{"formula": "tetragonal Cs₂KMnCl₆", "sg": "I4/mmm", "xc": "r2SCAN+U+rVV10", "energy above the convex hull [meV per atom]": 13, "ρ_calc [g cm⁻³]": 3.16}
{"formula": "orthorhombic NbHfAl", "sg": "Imma", "xc": "GGA-PBEsol", "lowest zone-centre optic mode frequency (negative when imaginary) [cm⁻¹]": -65.98}
{"formula": "monoclinic CaPO₃", "sg": "P2₁/c", "xc": "r²SCAN", "electric field gradient Vzz at Ca [×10²¹ V/m²]": 1.96, "EFG asymmetry parameter η at the Ca site": 0.66, "abs(CQ) for Ca [MHz]": 1.94, "highest Ca NQR frequency [MHz]": 0.396, "electric field gradient Vzz at P [×10²¹ V/m²]": 1.49, "EFG asymmetry parameter η at the P site": 0.36}
{"formula": "Y2NiGe4", "sg": "Amm2", "xc": "r²SCAN", "lightness (L*)": 77, "CIELAB a* (+ red, − green)": -2, "colour coordinate b*": 2, "chroma C*": 3}
{"formula": "orthorhombic Nb₅Cr", "sg": "Cmmm", "xc": "v2-sregTM", "DOS near EF (about ±0.4 eV) [states/eV per atom]": 1.256}
{"formula": "Li4Ca3Si2N6", "sg": "C2/c", "xc": "HSE", "calculated Eg [eV]": 3.98}
{"formula": "hexagonal ordered K₂NaAs₀.₅P₀.₅", "sg": "P-6m2", "xc": "r2SCAN+rVV10", "3p-projected electron count per K site in the occupied bands": 6.0, "barycentre of the filled part of the K 3p band referenced to the valence band edge Ev [eV]": -14.68, "4s-projected electron count per As site in the occupied bands": 1.8, "barycentre of the filled part of the As 4s band referenced to the valence band edge Ev [eV]": -8.63, "4p-projected electron count per As site in the occupied bands": 4.8, "barycentre of the filled part of the As 4p band referenced to the valence band edge Ev [eV]": -0.52}
{"formula": "Fe2CoAl", "sg": "Immm", "xc": "r²SCAN", "imaginary part of the dielectric constant due to interband transitions at 3 eV": 13, "imaginary part of the dielectric constant due to interband transitions at 5 eV": 7.0}
{"formula": "rhombohedral ordered Zn₀.₅Hg₀.₅TiO₃", "sg": "R3", "case": "uniaxial strain ∥ [0001]: +1.2%", "xc": "HSEsol", "calculated lowest direct bandgap [eV]": 3.929}
{"formula": "BaHfS3", "sg": "R-3c", "xc": "HSE", "calculated lowest direct bandgap [eV]": 1.99, "calculated energy gap including spin-orbit interaction [eV]": 1.90, "calculated direct band gap with SOC [eV]": 1.90}
{"formula": "triclinic BeZnTeSe", "sg": "P1", "xc": "HSE", "ΔHf [eV per atom]": -0.65}
{"formula": "orthorhombic Au₂Al", "sg": "Pnma", "xc": "r²SCAN", "average on-site force constant of Au [N/m]": 97, "average on-site force constant of Al [N/m]": 80}
{"formula": "monoclinic Ti₃CN₂", "sg": "C2/c", "xc": "r²SCAN", "magnetic moment [μB/atom]": 0.00}
{"formula": "orthorhombic ScSi₃", "sg": "Cmcm", "xc": "r²SCAN", "superconducting pairing gap [meV]": 0.22, "relative width of the superconducting gap distribution [%]": 75, "London penetration length [nm]": 44, "coherence length ξ [nm]": 510, "renormalized Sommerfeld coefficient γ0(1 + λep) [mJ/(K² mol of formula units)]": 4.2, "total DOS at the Fermi level (both spins) [per eV per atom]": 0.30}
{"formula": "triclinic NiMn₃Am₄O₁₂", "sg": "P-1", "xc": "r2SCAN+U", "μ_0M_s [T]": 0.55}
{"formula": "orthorhombic CsAlBr₄", "sg": "Pnma", "xc": "HSE", "calculated lowest direct bandgap [eV]": 5.63, "calculated energy gap including spin-orbit interaction [eV]": 5.56}
{"formula": "MgMnTi2O6", "sg": "R3", "xc": "r2SCAN+U", "rms displacement of Mg along c at 298 K [Å]": 0.074, "Mg RMS displacement ⊥ c at 298 K [Å]": 0.073, "rms displacement of Mn along c at 298 K [Å]": 0.077, "Mn RMS displacement ⊥ c at 298 K [Å]": 0.073, "rms displacement of Ti along c at 298 K [Å]": 0.064, "Ti RMS displacement ⊥ c at 298 K [Å]": 0.062}
{"formula": "triclinic C₂₀H₂₄CoN₁₄O₄", "sg": "P-1", "xc": "r2SCAN+rVV10", "magnetic moment [μB/atom]": 0.05}
{"formula": "BaSrPt10", "sg": "Pmmm", "xc": "r²SCAN", "energy width ΔE of the hyperbolic window [eV]": 0.00, "mean interband ε″ (800–2500 nm)": 49}
{"formula": "tetragonal Sc₃Rh₄Ge", "sg": "P4/mmm", "xc": "r²SCAN", "volume-specific absorption cross-section σ_abs/V of a small sphere in H₂O (400–700 nm) [μm²/μm³]": 15, "volume-specific absorption cross-section σ_abs/V of a small sphere in H₂O (700–1350 nm) [μm²/μm³]": 5.6}
{"formula": "monoclinic K₂UNp₂Te₆", "sg": "C2/m", "xc": "r2SCAN+rVV10", "absolute local spin moment on U including SOC [Bohr magnetons]": 2.18, "absolute local spin moment on Np including SOC [Bohr magnetons]": 3.63, "net μ_spin (SOC) [μB per formula unit]": 9.67}
{"formula": "Cu2CdGeTeSe3", "sg": "Cm", "case": "Co on Cu's site", "xc": "r2SCAN+rVV10 with HSE06 band edges", "remark": "further charges may be stable", "luminescence band width at room temperature for capture of a hole by the defect with charge 0 [eV]": 0.22}
{"formula": "orthorhombic SiS₂", "sg": "Ibam", "case": "selenium incorporated on the silicon sublattice, sublattice concentration 1/12", "xc": "HSE06+D3(BJ)", "remark": "doubtful: it includes the strain energy of another functional's geometry", "ΔE_sub [eV]": 4.16}
{"formula": "rhombohedral Bi₂ScAlO₆", "sg": "R3", "xc": "LDA", "electron effective mass m* [m₀]": 0.52}